Computed values

CuAgSn (space group R-3m) by r2SCAN meta-GGA -> electronic density of states near the Fermi level (within about 0.2 eV) 0.300 states/eV per atom, Drude plasma energy ħω_p averaged over directions 6.407 eV, in-plane Drude plasma frequency 7.171 eV, ħω_p,c 4.508 eV, mean ρ0 × λ over crystal directions 12.85 10⁻¹⁶ Ω m², resistivity–mean free path product in the basal plane 10.53 10⁻¹⁶ Ω m²
tetragonal MgPtAu₆ (space group I4/mmm) by r2SCAN meta-GGA -> electronic density of states near the Fermi level (within about 0.2 eV) 0.293 states/eV per atom, polycrystalline shear modulus in the Voigt-Reuss-Hill approximation 24.38 GPa, Young's modulus (Voigt–Reuss–Hill average) 69.37 GPa, elastic constant C11 178.7 GPa, elastic constant C12 133.8 GPa, elastic constant C13 138.9 GPa